- tetragonal Ru2YLaSi2 [P4mm, no. 99]: r²SCAN imaginary dielectric function ε2 (interband only) at 3 eV 11, imaginary dielectric function ε2 (interband only) at 5 eV 10